Calculated properties

crystal & space group & functional & occupied Te 5s band centre relative to the VBM [eV] & Te 5p orbital occupancy per atom & occupied Te 5p band centre relative to the VBM [eV] & Se 4p orbital occupancy per atom & occupied Se 4p band centre relative to the VBM [eV] \\
\hline
Cu$_2$ZnSiTe$_2$Se$_2$ & #5 & DFT (r2SCAN) & -11.85 & 4.6 & -3.33 & 4.8 & -4.02 \\